Computed values

We ran r2SCAN+rVV10 on amorphous Hf46Al25Zr17Si12 oxide (remark: a learned potential made the glass; this method failed its lab check; its conductivities tend to be low) and found that its κ at 300 K in the Allen-Feldman model is 0.869 W/m·K and its coefficient of thermal diffusivity at 300 K is 0.350 mm²/s. We ran r2SCAN+rVV10 on amorphous 57.1SiO2·21.4Al2O3·21.4P2O5 (remark: a learned potential made the glass; this method failed its lab check; its conductivities tend to be low) and found that its κ at 300 K in the Allen-Feldman model is 0.892 W/m·K and its coefficient of thermal diffusivity at 300 K is 0.488 mm²/s. When amorphous Sn31Zn30Mg24Ga15 oxide is calculated with r2SCAN+rVV10 (remark: a learned potential made the glass; this method failed its lab check; its conductivities tend to be low), the κ at 300 K in the Allen-Feldman model is 0.845 W/m·K and the coefficient of thermal diffusivity at 300 K is 0.324 mm²/s. We ran r2SCAN+rVV10 on amorphous 68.4SiO2·23La2O3·8.6Al2O3 (remark: a learned potential made the glass; this method failed its lab check; its conductivities tend to be low) and found that its κ at 300 K in the Allen-Feldman model is 0.661 W/m·K and its coefficient of thermal diffusivity at 300 K is 0.329 mm²/s.